Computed values

| compound | symmetry | functional | real part of the dielectric function at 633 nm | imaginary relative permittivity (2nk) at 633 nm |
|---|---|---|---|---|
| monoclinic SnIn3Ir2Ba2 | Cm, monoclinic | r2SCAN | -2.8 | 13 |
| TiPd8Al2 | Immm | r2SCAN | -2.2 | 31 |
| tetragonal AlAu3Cu4 | P4/mmm, tetragonal | r2SCAN | -16 | 10 |
| cubic AuY3N | Pm-3m, cubic | r2SCAN | 8.6 | 9.8 |
| Au4In | Imma | r2SCAN | -16 | 16 |
| tetragonal Zn2Pd9Sb | P4/mmm, tetragonal | r2SCAN | -9.8 | 25 |
| Sc2GaGe2 | Immm | r2SCAN | 0.63 | 20 |
| monoclinic RhNb2Te6 | C2/m, monoclinic | r2SCAN+rVV10 | 5.4 | 11 |
| tetragonal Bi2InY | P4/mmm, tetragonal | r2SCAN+rVV10 | -12 | 16 |
| La3YCu4 | P4/mmm | r2SCAN | -2.3 | 12 |
| Ta5WAs2 | Immm | r2SCAN | 2.1 | 26 |
| tetragonal AgPd5Mg2 | I4/mmm, tetragonal | r2SCAN | -4.3 | 19 |
| tetragonal Ir5Sc2GeSi2 | P4/mbm, tetragonal | r2SCAN | 9.6 | 14 |
| trigonal Nb4CuC2S4 | P3m1, trigonal | r2SCAN+rVV10 | 11 | 11 |
| FeRh4PdGa2 | P4/mmm | r2SCAN | 1.0 | 28 |
| SrPd2Ge2 | I4/mmm | r2SCAN | -4.3 | 11 |
| Ca2Pd3InGe4 | P-4m2 | r2SCAN | -6.4 | 10 |
| tetragonal Cu2PdY3 | P4/mmm, tetragonal | r2SCAN | -4.1 | 6.5 |
| hexagonal AuNiSr2As2 | P-6m2, hexagonal | r2SCAN | 6.6 | 6.7 |
| orthorhombic InZn2Mg8 | Immm, orthorhombic | r2SCAN | -32 | 27 |
| orthorhombic Fe5ZrB2 | Immm, orthorhombic | r2SCAN | -2.5 | 26 |
| Ta5Ga2Ge | I4/mcm | r2SCAN | 3.3 | 19 |
| orthorhombic Cu2Pt2Pd | Cmmm, orthorhombic | r2SCAN | -15 | 18 |
| orthorhombic Ga6Au2Pt | Immm, orthorhombic | r2SCAN | -11 | 12 |